Calculated properties

At the PBE0 level, calcium replacing aluminum neighboring scandium replacing aluminum in wurtzite AlN (P63mc) shows an association energy for (Ca_{Al}–Sc_{Al})^{+1} formed from Ca_{Al}^{+1} + Sc_{Al}^{0} (> 0 is attractive) of -0.02 eV, an association energy for (Ca_{Al}–Sc_{Al})^{0} formed from Ca_{Al}^{0} + Sc_{Al}^{0} (> 0 is attractive) of -0.02 eV and an association energy for (Ca_{Al}–Sc_{Al})^{-1} formed from Ca_{Al}^{-1} + Sc_{Al}^{0} (> 0 is attractive) of 0.00 eV.
According to HSE, calcium replacing zirconium neighboring scandium replacing zirconium in monoclinic O2Zr (P21/c) (remark: the host may rearrange around Ca_Zr–Sc_Zr(0); the host may rearrange around Ca_Zr(0)) has an association energy for neutral defects (> 0 is attractive) of 0.85 eV.